Calculated properties

When ilmenite NaNbO₃ is calculated with HSE, the volume of the conventional unit cell (hexagonal axes, 30 atoms) is 386.7 Å³ and the volume per atom is 12.89 Å³.
We ran GGA-PBEsol on BaSr₂ZrTi₂O₉ in P3̄m1 and found that its volume of the conventional unit cell is 191.5 Å³ and its number of formula units Z is 1.
We ran GGA-PBE on Na₃LiBr₄ (sodium lithium bromide) in P4̄3m and found that its volume of the conventional unit cell (8 atoms) is 266.7 Å³ and its volume per atom is 33.33 Å³.
When Cs2ScBr5 in P4/mmm is calculated with PET-OMAD-S (machine-learned potential), the volume of the conventional unit cell (Z = 1) is 310.4 Å³.
We ran r²SCAN on FeIr₅ intermetallic in C2/m and found that its volume of the conventional unit cell is 167.0 Å³ and its number of atoms in the cell is 12.
We ran PET-OMat-S (machine-learned potential) on Sr₂IrNi₂ intermetallic in Immm and found that its volume of the conventional unit cell (Z = 2) is 211.4 Å³ and its volume per atom is 21.14 Å³.
When AlB2-type VB₂ in P6/mmm is calculated with vdW-DF-cx, the volume of the conventional unit cell (3 atoms) is 23.11 Å³.
When HgZnTe₂ (mercury zinc telluride) in R3m is calculated with GGA-PBEsol, the volume of the conventional unit cell (hexagonal axes) is 372.1 Å³ and the number of formula units Z is 3.
When UTcC₂ (uranium technetium carbide) in Pnma is calculated with HSE, the volume of the conventional unit cell (Z = 4) is 188.7 Å³.
When Fe₅Ge₂ (iron germanide) in R3̄m is calculated with r²SCAN, the volume of the conventional unit cell (hexagonal axes) is 260.6 Å³ and the number of formula units Z is 3.
When Sc4InGa in P-6m2 is calculated with r²SCAN, the volume of the conventional unit cell is 130.3 Å³ and the number of atoms in the cell is 6.
We ran PET-MAD-S 1.6 (machine-learned potential) on Hg4SSe2Te in R3m and found that its volume of the conventional unit cell (hexagonal axes) is 725.2 Å³ and its number of formula units Z is 3.
We ran HSE on In₂AlN₂Sb in P3̄m1 and found that its volume of the conventional unit cell is 92.61 Å³, its number of atoms in the cell is 6 and its volume per atom is 15.44 Å³.
We ran HSE on TiB₃N₄ in Pm and found that its volume of the conventional unit cell is 61.55 Å³ and its number of formula units Z is 1.
We ran r²SCAN+rVV10 on CH8N4O4Te in P-1 and found that its volume of the conventional unit cell (Z = 2) is 328.3 Å³ and its volume per atom is 9.119 Å³.
We ran r²SCAN on Nb₈Co₂Al₉ intermetallic in P6̄m2 and found that its volume of the conventional unit cell (Z = 1) is 294.1 Å³.